With r2SCAN meta-GGA, we obtain for In2Ir2Sr3 (space group Pbcm) an energy above the hull (EAH) of 44 meV per atom, an energy of cohesion of 3.93 eV atom⁻¹, a N(EF) of 0.39 per eV per atom, an unrenormalized Sommerfeld coefficient γ0 of 6.37 mJ/(mol K²), a theoretical density of 7.62 g/cc and a formation energy E_f calculated with spin–orbit coupling (SOC) of -0.426 eV atom⁻¹.

With r2SCAN meta-GGA, we obtain for Al3CuPd2Y3 (space group P-62m) an energy above the hull (EAH) of 0.0 meV per atom, an energy of cohesion of 4.69 eV atom⁻¹, a N(EF) of 0.50 per eV per atom, an unrenormalized Sommerfeld coefficient γ0 of 10.62 mJ/(mol K²) and a theoretical density of 5.91 g/cc.

Calculations on Ni3PdTi2ZrP4 (space group Pm) with PBEsol+DMFT yield a Sommerfeld coefficient of 7.62 mJ/(mol K²).

With r2SCAN meta-GGA, we obtain for cryolite-type YK3F6 (space group P21/c) a molar heat capacity at constant volume at 50 K of 75 J/(mol K), a molar heat capacity at constant volume at 100 K of 146 J/(mol K), a molar heat capacity at constant volume at 200 K of 207 J/(mol K), a molar heat capacity at constant volume at 298 K of 227 J/(mol K), a molar heat capacity at constant volume at 600 K of 243 J/(mol K) and a molar heat capacity at constant volume at 1000 K of 247 J/(mol K).